monoclinic Sr₂MnWO₆ in P2₁/c, no. 14 by r²SCAN+U → magnetic moment 0.00 μB/atom
interface of lanthanum gallate with LaAl₀.₅Ga₀.₅O₃, (001) orientation, at the in-plane lattice constant of SrTiO₃ by a dielectric-dependent hybrid + spin-orbit coupling → hole barrier from the first layer into the second -0.085 eV, theoretical first layer's gap 5.777 eV, theoretical second layer's gap 5.631 eV
Hf2ZrAl2 in P4/mbm by r2SCAN meta-GGA → field gradient Vzz (Hf) -21.8 ×10²¹ V/m², field gradient's asymmetry (Hf) 0.13, quadrupole coupling size (Hf) 1778 MHz, highest NQR line (Hf) 380 MHz, field gradient Vzz (Zr) 3.05 ×10²¹ V/m², field gradient's asymmetry (Zr) 0.00
monoclinic KEuW₂O₈ in C2/c, no. 15 by r2SCAN meta-GGA → nearest neighbours (W–O) 1.78 Å, nearest neighbours (Eu–O) 2.32 Å, nearest neighbours (K–O) 2.83 Å
monoclinic Y₃Sc₂GaN₆ in Cm, no. 8, substitutional phosphorus impurity at the nitrogen site (next to 2 Ga, 3 Sc and 1 Y), 1 in 18 by HSE03 → theoretical widest gap near the Fermi level 1.378 eV, theoretical gap between filled and empty levels 1.378 eV
SbOF3 in Imma by r²SCAN + spin-orbit coupling → valence spin splitting 0.00 meV, valence spin splitting coefficient α 0.00 eV Å, conduction spin splitting 0.00 meV, conduction spin splitting coefficient α 0.00 eV Å
hexagonal SrPdSn in P6̄2m, no. 189 by r2SCAN meta-GGA → resistivity times mean free path along worst axis 23.1 ×10⁻¹⁶ Ω m²
monoclinic LuBiO₄ in P2/c, no. 13 by r2SCAN meta-GGA → highest polar longitudinal frequency 628 cm-1
GaPSeS3 in P1, at 300 K by r2SCAN meta-GGA → frequency below which heat is carried in 100 nm grains (50%) 55 cm-1, frequency below which heat is carried in 100 nm grains (90%) 108 cm-1
double perovskite Ba₂InTaO₆, free carriers (electrons) by HSE06 + spin-orbit coupling → Seebeck coefficient at 300 K (doping 1e+18 per cm³) -752 μV/K, Seebeck coefficient at 300 K (doping 1e+19 per cm³) -554 μV/K, Seebeck coefficient at 300 K (doping 1e+20 per cm³) -359 μV/K, Seebeck coefficient at 300 K (doping 1e+21 per cm³) -180 μV/K
orthorhombic TaVMo₂B₄ in Amm2, no. 38 by r2SCAN meta-GGA → mean Bader basin volume (Ta) 11.8 Å³, mean Bader basin volume (V) 9.0 Å³, mean Bader basin volume (Mo) 13.2 Å³, mean Bader basin volume (B) 8.7 Å³
orthorhombic Y₂NiS in Cmcm, no. 63 by r2SCAN meta-GGA → formation energy -1.32 eV/atom
tetragonal SrIr₄Si₂ in P4₂/mnm, no. 136 by r2SCAN meta-GGA → unscreened plasma energy of free electrons 3.34 eV, least unscreened plasma energy over polarisations 2.94 eV, lowest plasmon 16.40 eV, sunlight absorbed by an opaque piece 47 %, daylight through a 10 nm film 20 %, width of hyperbolic range 0.00 eV
trigonal ordered Cs₁.₅K₀.₅CrO₄ in P3̄m1, no. 164 by r2SCAN meta-GGA → energy above hull 5 meV/atom, cohesive energy 4.49 eV/atom, density 3.91 g/cm³
Ti3AlC in Cmcm, (001) surface, ending in TiAl over Ti and, on the other side, ending in Ti over C by r2SCAN meta-GGA → mean surface energy 2.17 J/m², mean tensile surface stress averaged over directions 2.4 N/m
orthorhombic SnO in Pmn2₁, no. 31 by r²SCAN+rVV10 and r²SCAN → elastic constant (C44) 17.9 GPa, elastic constant (C55) 28.7 GPa, elastic constant (C66) 6.9 GPa